Mn-Ag-Cu-Al compound MnAgCuAl (space group F-43m, No. 216), +1% biaxial strain parallel to (001) | PBEsol | orbital contribution to the magnetic moment of the most magnetic element 0.002 μ_B | strain energy Es 0.170 meV atom⁻¹ | mean biaxial stress (tension positive) 0.386 GPa